{"compound": "Hf₂V₃W intermetallic", "space_group": "R3̄m, No. 166", "method": "r2SCAN meta-GGA", "formation energy from the elements [eV/atom]": 0.0}
{"compound": "WMoTe2Se2", "space_group": "P3m1", "method": "r2SCAN+rVV10", "formation energy from the elements [eV/atom]": -0.4}
{"compound": "lead bismuth sulfide PbBi₂S₄", "space_group": "R3̄m, No. 166", "method": "GAM", "remark": "doubtful: it includes the strain energy of another functional's geometry", "formation energy from the elements [eV/atom]": -0.3}
{"compound": "Ti₅Ga₄ intermetallic", "space_group": "P6₃/mcm, No. 193", "method": "r2SCAN meta-GGA", "formation energy from the elements [eV/atom]": -0.5}
{"compound": "SbTe2", "space_group": "C2/m", "method": "PET-OMat-S (machine-learned potential)", "formation energy from the elements [eV/atom]": -0.1}
{"compound": "CsKGe2As2", "space_group": "P3m1", "method": "GGA-PBEsol", "formation energy from the elements [eV/atom]": -0.3}
{"compound": "PdAg₆Au₅ intermetallic", "space_group": "Immm, No. 71", "method": "r2SCAN meta-GGA", "formation energy from the elements [eV/atom]": -0.1}
{"compound": "La₄YBi₅ intermetallic", "space_group": "I4/m, No. 87", "method": "r2SCAN+rVV10", "formation energy from the elements [eV/atom]": -1.3}
{"compound": "LaCu4Zn", "space_group": "F-43m", "method": "r2SCAN meta-GGA", "formation energy from the elements [eV/atom]": -0.1}
{"compound": "Sc₂CuGa intermetallic", "space_group": "P4/mmm, No. 123", "method": "r2SCAN+rVV10", "remark": "doubtful: it includes the strain energy of another functional's geometry", "formation energy from the elements [eV/atom]": -0.5}
{"compound": "NaHg2IO6", "space_group": "R-3", "method": "r2SCAN meta-GGA", "formation energy from the elements [eV/atom]": -0.7}
{"compound": "Ti₃MoRh intermetallic", "space_group": "Cmcm, No. 63", "method": "vdW-DF-C09", "remark": "doubtful: it includes the strain energy of another functional's geometry", "formation energy from the elements [eV/atom]": -0.5}
{"compound": "Ti₆RuPd intermetallic", "space_group": "Pm3̄, No. 200", "method": "MS-PBEl", "formation energy from the elements [eV/atom]": -0.3}
{"compound": "HfTa2NbC4", "space_group": "Pmm2", "method": "HSE06 hybrid DFT", "remark": "doubtful: it includes the strain energy of another functional's geometry", "formation energy from the elements [eV/atom]": -0.8}
{"compound": "LiZn2ScS4", "space_group": "P3m1", "method": "r2SCAN+rVV10", "formation energy from the elements [eV/atom]": -1.5}
{"compound": "fluorite-type LuH2", "space_group": "Fm-3m", "experimental value": "formation enthalpy = -49.5 kcal/mol (from dissociation pressures)", "method": "rev-vdW-DF2", "formation energy from the elements [eV/atom]": -0.7}
{"compound": "Zn2SiO4", "space_group": "R-3", "experimental value": "formation enthalpy = -1636.7 kJ/mol (298 K)", "method": "r2SCAN meta-GGA", "formation energy from the elements [eV/atom]": -2.3}
{"compound": "RbBeCmF₆", "space_group": "P2₁/m, No. 11", "method": "r2SCAN meta-GGA", "formation energy from the elements [eV/atom]": -3.8}
{"compound": "ScZn₃ intermetallic", "space_group": "P6₃/mmc, No. 194", "method": "BLYP", "remark": "doubtful: it includes the strain energy of another functional's geometry", "formation energy from the elements [eV/atom]": -0.3}
{"compound": "NaIn₂Ga intermetallic", "space_group": "P4/mmm, No. 123", "method": "r2SCAN+rVV10", "formation energy from the elements [eV/atom]": -0.1}
{"compound": "ordered EuSe₁.₅S₀.₅", "space_group": "Imm2, No. 44", "method": "PET-OMat-S (machine-learned potential)", "formation energy from the elements [eV/atom]": -1.3}
{"compound": "ordered BeCd₀.₂₅Zn₀.₇₅Se₂", "space_group": "P3m1, No. 156", "method": "DFT-LDA", "remark": "doubtful: it includes the strain energy of another functional's geometry", "formation energy from the elements [eV/atom]": -0.7}
{"compound": "MgNiIn intermetallic", "space_group": "I4mm, No. 107", "method": "HSE06 hybrid DFT", "remark": "doubtful: it includes the strain energy of another functional's geometry", "formation energy from the elements [eV/atom]": -0.2}
{"compound": "NiAu₃ intermetallic", "space_group": "I4/mmm, No. 139", "method": "vdW-DF-C09", "formation energy from the elements [eV/atom]": 0.1}